Mo₃V₆Nb (P2₁/m)
functional: r²SCAN
electrons per atom (filled shells, Nb 4d): 4.5
band centre from the Fermi level (filled shells, Nb 4d): -1.86 eV
electrons per atom (filled shells, V 3d): 3.9
band centre from the Fermi level (filled shells, V 3d): -1.50 eV
electrons per atom (filled shells, Mo 4d): 5.4
band centre from the Fermi level (filled shells, Mo 4d): -2.16 eV

Ga₃Co₂Hf (P6/mmm)
functional: r²SCAN
electrons per atom (filled shells, Hf 5d): 2.9
band centre from the Fermi level (filled shells, Hf 5d): -2.33 eV
electrons per atom (filled shells, Co 3d): 8.0
band centre from the Fermi level (filled shells, Co 3d): -1.72 eV
electrons per atom (filled shells, Ga 4s): 1.0
band centre from the Fermi level (filled shells, Ga 4s): -7.73 eV

Ac3AgSiS7 (P63)
functional: r²SCAN
electrons per atom (filled shells, Ag 4d): 9.8
band centre from the valence band top (filled shells, Ag 4d): -3.32 eV
electrons per atom (filled shells, Ac 6d): 1.7
electrons per atom (filled shells, Ac 5f): 0.5
band centre from the valence band top (filled shells, Ac 5f): -2.49 eV
electrons per atom (filled shells, Si 3p): 2.2

Y2SnF8 (C2/m)
functional: r²SCAN
electrons per atom (filled shells, F 2p): 5.6
band centre from the valence band top (filled shells, F 2p): -2.67 eV

NiPt4Cu (P4/mmm)
functional: r²SCAN
electrons per atom (filled shells, Ni 3d): 8.7
band centre from the Fermi level (filled shells, Ni 3d): -2.29 eV
electrons per atom (filled shells, Pt 5d): 9.0
band centre from the Fermi level (filled shells, Pt 5d): -3.31 eV
electrons per atom (filled shells, Cu 3d): 9.7
band centre from the Fermi level (filled shells, Cu 3d): -2.40 eV

Ba2Pt2Au (Immm)
functional: r²SCAN
electrons per atom (filled shells, Ba 5p): 6.0
band centre from the Fermi level (filled shells, Ba 5p): -13.94 eV
electrons per atom (filled shells, Pt 5d): 9.4
band centre from the Fermi level (filled shells, Pt 5d): -2.72 eV
electrons per atom (filled shells, Au 5d): 9.8
band centre from the Fermi level (filled shells, Au 5d): -4.64 eV

K2Re3Se6 (C2/c)
functional: r²SCAN
electrons per atom (filled shells, K 3p): 6.0
band centre from the valence band top (filled shells, K 3p): -14.27 eV
electrons per atom (filled shells, Re 5d): 5.6
band centre from the valence band top (filled shells, Re 5d): -3.29 eV
electrons per atom (filled shells, Se 4p): 4.5
band centre from the valence band top (filled shells, Se 4p): -3.00 eV

Sn₃Ti₅Si (P6₃/mcm)
functional: r²SCAN
electrons per atom (filled shells, Si 3p): 3.0
band centre from the Fermi level (filled shells, Si 3p): -3.52 eV